Within GFN1-xTB (tight binding), W2TiSe6 (P-6m2) (remark: doubtful: it relaxed to a cell whose proportions differ from the given one's by over 8%) is found to have a volume per atom of 19 Å³ per atom. C14H8O2N2Br2 (P-1) was studied in HSE06 hybrid DFT, where its computed band gap equals 1.5 eV. WTiSSe2Te (P3m1) was studied in r2SCAN+rVV10, where its E_f equals -0.8 eV atom⁻¹. Ag6Au2In (Immm) was studied in DFT (PBEsol), where its K0 equals 124 GPa. Ca2TiIr3 (P63/mmc) was studied in r2SCAN meta-GGA, where its K0 equals 147 GPa. Y3ZnIn3 (C2/m) was studied in r2SCAN meta-GGA, where its Vzz(Zn) equals 3.17 ×10²¹ V/m², its Zn quadrupolar asymmetry parameter ηQ equals 0.23, its unsigned quadrupole coupling constant (QCC) of Zn equals 9.34 MHz and its highest pure quadrupole resonance frequency of zinc equals 2.77 MHz. γ-tellurium dioxide (P212121) was studied in r2SCAN meta-GGA (remark: signs depend on the cell's orientation), where its piezoelectric coefficient e14 equals -0.15 C/m², its piezoelectric coefficient e25 equals 0.53 C/m² and its piezoelectric coefficient e36 equals 0.02 C/m². HfTa5C5 (C2/m) was studied in r2SCAN meta-GGA, where its E_f equals -0.8 eV atom⁻¹. Within r2SCAN meta-GGA, YScMgRu (P4mm) is found to have an elastic stiffness constant C11 of 159 GPa, an elastic stiffness constant C12 of 32.4 GPa, an elastic stiffness constant C13 of 47.0 GPa, an elastic stiffness constant C33 of 65.3 GPa, an elastic stiffness constant C44 of 41.3 GPa and an elastic stiffness constant C66 of 19.1 GPa. Holes in CsAgCl3 (I4/mmm) was studied in r2SCAN+SOC (remark: The undoped crystal's own electrons and holes change the coefficient by 10 μV/K or more up to 10²¹ per cm³ at 300 K, up to 10²¹ at 600 K and up to 10²¹ at 900 K, and the second set's often at heavier doping and lower temperature too. Those values, of which some even have their sign reversed, hang on the overlap, and on giving electrons and holes the same relaxation time. r2SCAN can close a real gap. HSE06 gives these bands no gap), where its thermopower S with 1e+18 carriers/cm³ at 900 K equals -14 uV/K, its thermopower S with 1e+19 carriers/cm³ at 900 K equals -14 uV/K, its thermopower S with 1e+20 carriers/cm³ at 900 K equals -13 uV/K and its thermopower S with 1e+21 carriers/cm³ at 900 K equals 12 uV/K. MgHg2Te3 (Cmc21) was studied in HSE06+SOC, where its relaxation-time-normalized electrical conductivity of the undoped crystal at 600 K equals 0.00092 ×10¹⁸ per Ω m s and its relaxation-time-normalized electrical conductivity of the undoped crystal at 900 K equals 0.025 ×10¹⁸ per Ω m s. ZrSb (P213) was studied in r2SCAN meta-GGA, where its elastic stiffness constant C11 equals 214 GPa, its elastic stiffness constant C12 equals 57.9 GPa and its elastic stiffness constant C44 equals 50.5 GPa. Hf on Y's site next to interstitial H in cubic Y2O3 (Ia-3) was studied in HSE06 hybrid DFT, where its binding energy of the complex (positive if bound) for Hf_Y^+ + H_i^+ → (Hf_Y–H_i)^2+ equals -0.31 eV, its binding energy of the complex (positive if bound) for Hf_Y^+ + H_i^- → (Hf_Y–H_i)^0 equals 0.32 eV and its binding energy of the complex (positive if bound) for Hf_Y^0 + H_i^- → (Hf_Y–H_i)^- equals 0.18 eV. Within r2SCAN shifted to the HSE06 gap, BaNpMoO6 (P312) is found to have a static refractive index n(0) of 2.18, a high-frequency dielectric constant of 4.77, an index of refraction n for 589 nm light of 2.47, an optical anisotropy Δn in the long-wavelength limit of 0.339, a Δn(589 nm) of 0.690 and a direct absorption edge (α = 1 μm⁻¹) of 2.40 eV. Within HSE06 hybrid DFT, the N vacancy in sinoite (disilicon dinitride oxide) (remark: v_N(+3) can rearrange into a lower defect; v_N can rearrange into a lower defect) is found to have a metastable triple donor level (3+/2+) above Ev of 0.88 eV and a metastable triple donor level (3+/2+) below Ec of 5.73 eV. Within r2SCAN+rVV10, YRhGaSb3 (P4/nmm) is found to have an E_f of -0.6 eV atom⁻¹. Within HSE06 hybrid DFT, TaCoNi (Imma) is found to have a transverse elastic wave velocity in the polycrystal of 2.926 km/s and a Debye temperature ΘD from the average sound velocity of 420.2 K. Within r2SCAN+rVV10, Eu2BiH (P4/nmm) is found to have a magnetic moment at the Bi site of -0.12 μ_B. Ta2Co3Ni2 (C2/m) was studied in r2SCAN+SOC, where its spin magnetization equals 0.39 T. Within r2SCAN+rVV10, Cu2InGaTe2Se2(1 1 0) surface (C2) (Cu termination above Se, from the bulk band edges) is found to have a surface electron affinity χ of 4.6 eV. Within r2SCAN+rVV10, Sr2ScZrAs4 (P2/m) is found to have a 450 nm reflectance of 28 %, a 550 nm reflectance of 37 %, a 633 nm reflectance of 37 % and a 650 nm reflectance of 36 %. Within r2SCAN meta-GGA, HfNi2Si2(1 0 1) surface (I4/mmm) (a half layer of Hf termination above Ni) is found to have a mean of the two principal surface stresses (tension positive) of 0.8 N/m. Li4Mn5O10 (P-1) was studied in r2SCAN+U, where its electron effective mass equals 2.20 m_0. Within r2SCAN meta-GGA, CuAl (I41/amd) is found to have a spectral extent of optical hyperbolicity of 0.00 eV and an interband ε2 averaged over 800–2500 nm of 42. La2Rh2Ga (C2/c) was studied in r2SCAN meta-GGA, where its imaginary dielectric function ε2 (interband only) at 3 eV equals 17 and its imaginary dielectric function ε2 (interband only) at 5 eV equals 7.4. Within r2SCAN with HSE06 band edges, the Al self-interstitial in alpha-lithium hexafluoroaluminate (remark: further charges may be stable) is found to have a photoluminescence linewidth at 300 K for recombination of a valence-band hole with the defect in charge state +1 of 0.99 eV. SrPtSnGe2 (I4mm) was studied in r2SCAN meta-GGA, where its partial DOS of Sr 4d states at EF per eV and Sr atom equals 0.18, its partial DOS of Pt 5d states at EF per eV and Pt atom equals 0.24, its partial DOS of Sn 5s states at EF per eV and Sn atom equals 0.033, its partial DOS of Sn 5p states at EF per eV and Sn atom equals 0.34, its partial DOS of Ge 4s states at EF per eV and Ge atom equals 0.059 and its partial DOS of Ge 4p states at EF per eV and Ge atom equals 0.34. Mn6FeIr (P4/mmm) was studied in r2SCAN meta-GGA, where its mean Bader effective charge QB of Mn equals 0.32 e, its mean Bader effective charge QB of Fe equals -0.31 e and its mean Bader effective charge QB of Ir equals -1.60 e. Within r2SCAN meta-GGA, YAu4Al8Si (I4/mmm) is found to have an imaginary dielectric function ε2 (interband only) at 0.5 eV of 77, an imaginary dielectric function ε2 (interband only) at 0.75 eV of 42, an imaginary dielectric function ε2 (interband only) at 1 eV of 20, an imaginary dielectric function ε2 (interband only) at 1.25 eV of 14, an imaginary dielectric function ε2 (interband only) at 1.5 eV of 13 and an imaginary dielectric function ε2 (interband only) at 2 eV of 13. Within r2SCAN+rVV10, CaCu5-type SrCu5(20-21) surface (P6/mmm) is found to have a surface energy per unit area of 1.3 J/m^2. Within r2SCAN meta-GGA, Pd2Al3 (I4/mmm) is found to have a product of resistivity and electron mean free path along the least favourable axis of 16.4 ×10⁻¹⁶ Ω m². Within r2SCAN meta-GGA, Zr3Cu8 (Pnma) is found to have an E_f of -0.2 eV atom⁻¹.